First-principles data

Ti5ZnSb2 (I4/mcm), (100) surface, 10.4 Å film by DFT-PBEsol → surface energy 1.68 J/m2
C8H20NiO8 (P-1) by r²SCAN+rVV10 → net magnetic moment 0.00 μB/atom
LaYAu₂Bi₄ (P4mm) by r²SCAN+rVV10 → colour CIELAB (L*) 83, colour CIELAB (a*) -1, colour CIELAB (b*) 2, colour CIELAB (C*) 2
BaSi(PO₄)₂ (C2/m) by DFT-r2SCAN → band edge's slope at 300 K (conduction edge at a fixed lattice) -0.41 meV/K, band edge's zero point shift (conduction edge at a fixed lattice) -252 meV, band edge's shift at 300 K (conduction edge at a fixed lattice) -325 meV
Na₃Sc₃SnSe₈ (R3̄m) by r²SCAN+rVV10 → field gradient Vzz (Na) -0.22 ×10²¹ V/m², field gradient's asymmetry (Na) 0.66, quadrupole coupling size (Na) 0.544 MHz, highest NQR line (Na) 0.291 MHz, field gradient Vzz (Sc) -0.26 ×10²¹ V/m², field gradient's asymmetry (Sc) 0.50
Pu₂H₂IBr₃ (P3m1) by r²SCAN+rVV10 shifted to the HSE06 gap → refractive index at 589 nm (across c) 2.16, refractive index at 589 nm (along c) 2.07
SrNdAuTe3 (Cmcm) by r²SCAN+rVV10 (remark: 4f levels left out) → energy above hull 30 meV/atom, density 7.19 g/cm³, formation energy with spin-orbit coupling -1.389 eV/atom
Cs₃VS₄ (Pnma) by r²SCAN+rVV10 → field gradient Vzz (V) -0.59 ×10²¹ V/m², field gradient's asymmetry (V) 0.55, quadrupole coupling size (V) 0.746 MHz, highest NQR line (V) 0.155 MHz
MgNb₄O₁₀ (P1), temperature: 600 K by DFT-r2SCAN → frequency below which heat is carried (50%) 67 cm-1, frequency below which heat is carried (90%) 210 cm-1
ordered Cd₀.₂Hg₀.₈S₀.₈Se₀.₂ (R3m) by DFT-PBEsol → volume 25.9 Å³/atom
YAB (YAl3(BO3)4) (R32) by LAK, Reuss's bound, as under hydrostatic pressure → bulk modulus 196 GPa
rutile GeO₂, Si_Ge–As_Ge complex by PBE0 → transition level above valence band (+1/-1) 3.90 eV
Fe₁₃O₁₅ (P1̄) by r²SCAN+U → net magnetic moment 0.00 μB/atom
Ag₅Si (P6̄2m) by PET-OMat-S (machine-learned potential) → lowest optical phonon at the zone centre (negative if imaginary) -47.52 cm⁻¹
SnVTe₄ (C2/m) by r²SCAN+rVV10 → exfoliation energy 19.9 meV/Å², exfoliation energy 91 meV/atom, exfoliation energy from a better stacking 21.1 meV/Å², layer states at Fermi level 0.40 per eV per atom, layer work function 5.37 eV
Yb₅Co₄Ge₁₀ (P4/mbm) by DFT-r2SCAN → volume 17.5 Å³/atom